ScAl₃N₄(010) [wurtzite (11-20)] covered by hafnium triselenide (101̄) was studied in r2SCAN+rVV10, where its interfacial work of separation equals 0.78 J/m², its closest atomic contact across the interface equals 2.07 angstrom and its interface dipole equals 1.25 eV.